{"formula": "monoclinic Ta2CoIrSn2", "sg": "Pm", "xc": "r2SCAN shifted to the HSE06 gap", "refractive index at 589 nm (along b)": 5.52, "refractive index at 589 nm (at 16° from a)": 5.59, "refractive index at 589 nm (at 26° from c)": 5.66}
{"formula": "trigonal La2GeI2", "sg": "P-3m1", "xc": "r2SCAN+rVV10 shifted to the HSE06 gap", "refractive index at 589 nm (across c)": 2.53, "refractive index at 589 nm (along c)": 3.02}
{"formula": "triclinic Fr4PdSi2O7", "sg": "P-1", "xc": "r2SCAN shifted to the HSE06 gap", "refractive index at 589 nm (at 30° from c)": 1.71, "refractive index at 589 nm (at 20° from a)": 1.72, "refractive index at 589 nm (at 54° from b)": 1.83}
{"formula": "monoclinic sodium octafluorotantalate", "sg": "C2/c", "xc": "r2SCAN shifted to the HSE06 gap", "refractive index at 589 nm (along b)": 1.46, "refractive index at 589 nm (at 45° from a)": 1.48, "refractive index at 589 nm (at 14° from c)": 1.49}
{"formula": "monoclinic Sr2MnO4", "sg": "P2_1/c", "xc": "r2SCAN+U shifted to the HSE06 gap", "refractive index at 589 nm (along c)": 1.97, "refractive index at 589 nm (perpendicular to the bc plane)": 2.04, "refractive index at 589 nm (along b)": 2.06}
{"formula": "C12H17OP", "sg": "P21", "xc": "r2SCAN+rVV10 shifted to the HSE06 gap", "refractive index at 589 nm (along b)": 1.66, "refractive index at 589 nm (at 19° from a)": 1.71, "refractive index at 589 nm (at 29° from c)": 1.80}
{"formula": "tetragonal Na4NpS5", "sg": "I4/m", "xc": "r2SCAN shifted to the HSE06 gap", "refractive index at 589 nm (across c)": 2.81, "refractive index at 589 nm (along c)": 2.89}
{"formula": "tetragonal KInTe2", "sg": "I4/mcm", "xc": "r2SCAN+rVV10 shifted to the HSE06 gap", "refractive index at 589 nm (across c)": 2.86, "refractive index at 589 nm (along c)": 3.23}
{"formula": "monoclinic RbLaCdO3", "sg": "P2_1/m", "xc": "r2SCAN shifted to the HSE06 gap", "refractive index at 589 nm (at 35° from a)": 1.83, "refractive index at 589 nm (along b)": 1.92, "refractive index at 589 nm (at 48° from c)": 2.01}
{"formula": "monoclinic LiAc2NbO6", "sg": "P2_1/c", "xc": "r2SCAN shifted to the HSE06 gap", "refractive index at 589 nm (at 22° from c)": 2.12, "refractive index at 589 nm (along b)": 2.13, "refractive index at 589 nm (at 13° from a)": 2.14}
{"formula": "monoclinic BaAcTcN4", "sg": "P2_1/m", "xc": "r2SCAN shifted to the HSE06 gap", "refractive index at 589 nm (along b)": 2.52, "refractive index at 589 nm (perpendicular to the ab plane)": 2.53, "refractive index at 589 nm (along a)": 2.64}
{"formula": "tetragonal SrLa2Cu2O6", "sg": "I4/mmm", "xc": "r2SCAN shifted to the HSE06 gap", "refractive index at 589 nm (across c)": 2.61, "refractive index at 589 nm (along c)": 2.11}
{"formula": "TlMnSnCl5", "sg": "C2/c", "xc": "r2SCAN+U+rVV10 shifted to the HSE06 gap", "refractive index at 589 nm (nearly perpendicular to the ab plane)": 1.99, "refractive index at 589 nm (at 6° from a)": 2.00, "refractive index at 589 nm (along b)": 2.03}
{"formula": "trigonal CsMn2GeCl8", "sg": "P-3", "xc": "r2SCAN+U+rVV10 shifted to the HSE06 gap", "refractive index at 589 nm (across c)": 2.12, "refractive index at 589 nm (along c)": 2.57}
{"formula": "monoclinic Ca4FeO5", "sg": "C2/m", "xc": "r2SCAN+U shifted to the HSE06 gap", "refractive index at 589 nm (at 66° from a)": 1.95, "refractive index at 589 nm (along b)": 1.96, "refractive index at 589 nm (at 22° from c)": 1.96}
{"formula": "monoclinic LuAg(SO4)2", "sg": "P2_1/m", "xc": "r2SCAN shifted to the HSE06 gap", "refractive index at 589 nm (at 33° from a)": 1.68, "refractive index at 589 nm (along b)": 1.69, "refractive index at 589 nm (at 39° from c)": 1.72}
{"formula": "CaCu2F11", "sg": "I4/mcm", "xc": "r2SCAN shifted to the HSE06 gap", "refractive index at 589 nm (across c)": 2.54, "refractive index at 589 nm (along c)": 1.91}
{"formula": "monoclinic Sr3CaTa2O9", "sg": "P2_1/c", "xc": "r2SCAN shifted to the HSE06 gap", "refractive index at 589 nm (at 12° from a)": 1.98, "refractive index at 589 nm (along b)": 2.00, "refractive index at 589 nm (at 12° from c)": 2.00}
{"formula": "tetragonal Ra3Sc2O5F2", "sg": "I4/mmm", "xc": "r2SCAN shifted to the HSE06 gap", "refractive index at 589 nm (across c)": 1.95, "refractive index at 589 nm (along c)": 1.93}
{"formula": "tetragonal Sr6N2Po3", "sg": "I4/mmm", "xc": "r2SCAN+rVV10 shifted to the HSE06 gap", "refractive index at 589 nm (across c)": 2.70, "refractive index at 589 nm (along c)": 2.77}
{"formula": "monoclinic C13H15CuN3O5", "sg": "Pc", "xc": "r2SCAN+rVV10 shifted to the HSE06 gap", "refractive index at 589 nm (along b)": 1.58, "refractive index at 589 nm (at 16° from a)": 1.70, "refractive index at 589 nm (at 30° from c)": 1.79}
{"formula": "TlMgBr2Cl", "sg": "P4/mmm", "xc": "r2SCAN+rVV10 shifted to the HSE06 gap", "refractive index at 589 nm (across c)": 2.04, "refractive index at 589 nm (along c)": 2.05}
{"formula": "monoclinic BaFePoO6", "sg": "C2", "xc": "r2SCAN+U shifted to the HSE06 gap", "refractive index at 589 nm (at 32° from c)": 2.12, "refractive index at 589 nm (at 34° from a)": 2.54, "refractive index at 589 nm (along b)": 2.72}
{"formula": "monoclinic Fe2InO4", "sg": "Cm", "xc": "r2SCAN+U shifted to the HSE06 gap", "refractive index at 589 nm (along b)": 1.72, "refractive index at 589 nm (along c)": 2.12, "refractive index at 589 nm (perpendicular to the bc plane)": 2.32}